DFT results

Task: estimate the r2SCAN result for Ta₅Ti₃Si₈ (Cm, No. 8).
Answer: average distance between Ti and its 7 nearest neighbours 2.620 angstrom and average distance between Ta and its 7 nearest neighbours 2.634 angstrom